First-principles data

Q: What does r²SCAN give for RuAl2 (I4/mmm)?
A: The cell volume is 82.23 Å³, the number of atoms in the cell is 6 and the volume per atom is 13.70 Å³.

Q: What does HSE give for BaCo2F6 (P-31m)?
A: The volume of the conventional unit cell (Z = 1) is 142.5 Å³ and the volume per atom is 15.83 Å³.

Task: estimate the HISS result for CaZn2La (Fm-3m).
Answer: cell volume V 421.1 Å³, number of formula units Z 4 and volume per atom 26.32 Å³

Task: estimate the r²SCAN result for Ni3ZnAl2 (P4/mmm).
Answer: unit cell volume (Z = 1) 70.08 Å³

Q: What does GGA-PBEsol give for HgZn10Tl (I41/amd)?
A: The unit-cell volume (Z = 4) is 787.7 Å³.

Q: What does r²SCAN give for Ca2Mn12P7 (P-6)?
A: The unit cell volume (21 atoms) is 303.9 Å³.

Task: estimate the GFN1-xTB (tight binding) result for In2AlP3 (I-4m2).
Answer: volume of the conventional unit cell (Z = 2) 294.7 Å³

Task: estimate the GGA-PBEsol result for Pb4Zn4S7Se (P3m1).
Answer: conventional cell volume (16 atoms) 412.7 Å³ and volume per atom 25.80 Å³

Task: estimate the PET-OMat-S (machine-learned potential) result for PtPdV6Si4 (Pm).
Answer: volume of the conventional unit cell (12 atoms) 163.5 Å³ and volume per atom 13.63 Å³

Task: estimate the rigid-ion Morse (force field) result for ZrSi3O8 (Cmmm).
Answer: volume of the unit cell (Z = 2) 226.1 Å³ and volume per atom 9.419 Å³

Q: What does PET-OMAD-S (machine-learned potential) give for Si (Pm-3m)?
A: The unit cell volume is 15.82 Å³, the number of atoms in the cell is 1 and the volume per atom is 15.82 Å³.

Q: What does HISS give for MoSiGe (P3212)?
A: The unit cell volume (9 atoms) is 123.9 Å³.

Q: What does GGA-PBEsol give for SnSiO4 (P21/c)?
A: The unit cell volume is 109.5 Å³, the number of formula units Z is 2 and the volume per atom is 9.128 Å³.

Q: What does r²SCAN give for hollandite KV4O8?
A: The volume of the unit cell is 287.6 Å³ and the number of formula units Z is 2.

Task: estimate the r²SCAN result for Ac2Ge2O7 (P21/c).
Answer: volume of the unit cell 651.6 Å³, number of formula units Z 4 and volume per atom 14.81 Å³

Task: estimate the GGA-PBEsol result for CoPd4Ni2Fe (P4mm).
Answer: unit cell volume (8 atoms) 102.3 Å³